We ran r2SCAN+rVV10 on the Mo$_3$Ga(111)/HfS$_2$(0001) interface (remark: this method failed a lab check: work of separation) and found that its work of separation is 1.75 J m⁻².

We ran r2SCAN + SOC on conduction-band electrons in HgCu$_2$SiSe$_3$S [Cm] (remark: The undoped crystal's own electrons and holes change the coefficient by 10 μV/K or more up to 10¹⁸ per cm³ at 600 K and up to 10¹⁹ at 900 K, and the second set's often at heavier doping and lower temperature too. Those values hang on the gap, and on giving electrons and holes the same relaxation time. r2SCAN usually makes a gap too narrow. HSE06 gives these bands a gap of 1.05 eV) and found that its thermopower S with 1e+18 carriers/cm³ at 300 K is -212 μV K⁻¹, its thermopower S with 1e+19 carriers/cm³ at 300 K is -77 μV K⁻¹ and its thermopower S with 1e+20 carriers/cm³ at 300 K is -53 μV K⁻¹.

We ran r2SCAN+rVV10 shifted to the HSE06 gap on VSeBr [C2/m] and found that its calculated optical absorption onset relative to E$_g$ is 0.04 eV, its photon energy at which the direct absorption coefficient reaches 10 μm⁻¹ is 1.94 eV, its direct-transition absorption coefficient α(589 nm) is 21 per μm and its theoretical maximum power conversion efficiency of a 0.5 μm thick solar cell from direct absorption is 32.0 %.

When CaPt2GaGe [P4/nmm] is calculated with r²SCAN, the n(Pt 5d) per atom summed over filled states is 9.1, the E$_F$-referenced center of mass of the occupied Pt 5d partial DOS is -3.88 eV, the n(Ga 4s) per atom summed over filled states is 1.2, the E$_F$-referenced center of mass of the occupied Ga 4s partial DOS is -6.81 eV, the n(Ga 4p) per atom summed over filled states is 2.3 and the E$_F$-referenced center of mass of the occupied Ga 4p partial DOS is -3.65 eV.

When PdNi$_2$F$_6$ [P4$_2$/mnm] is calculated with r2SCAN+U, the E(VB) − E(VB−1) in the spin channel of the valence-band maximum is 0.04 eV.

We ran r2SCAN+rVV10 on AmCs$_2$Br$_5$ [Pnma] and found that its absolute difference between majority- and minority-spin VBM energies is 1.04 eV and its spin splitting between the conduction band edges is 2.55 eV.

When NiNaIO$_6$ [P312] is calculated with r²SCAN, the elastic constant C$_{11}$ is 235 GPa, the elastic constant C$_{12}$ is 86.8 GPa, the elastic constant C$_{13}$ is 24.3 GPa, the elastic constant C$_{33}$ is 57.2 GPa, the elastic constant C$_{44}$ is 20.3 GPa and the elastic constant C$_{15}$ is -4.5 GPa.

When TiNb2O6 [P321] is calculated with r²SCAN, the net magnetization is 0.2 μ_B/atom.

We ran HSE06 on V3SCl7 [Cm] and found that its calculated monolayer band gap is 2.58 eV.

When ZnNiMgSc [F-43m] is calculated with r²SCAN, the reflectance at a wavelength of 450 nm is 42 %, the reflectance at a wavelength of 550 nm is 42 %, the reflectance at a wavelength of 633 nm is 56 % and the reflectance at a wavelength of 650 nm is 57 %.

When monolayer MoS$_2$/TaS$_2$ is calculated with r2SCAN+rVV10, the unrelaxed work of adhesion is 0.301 J m⁻², the equilibrium interlayer distance d$_{eq}$ is 3.31 angstrom, the WF of the contact is 6.14 eV and the change in E$_{vac}$ after adding the 2D layer is -0.191 eV.

When Zr$_2$SbSe$_6$ (0001) [P-31m] is calculated with r2SCAN+rVV10, the surface energy γ is 0.1 J m⁻².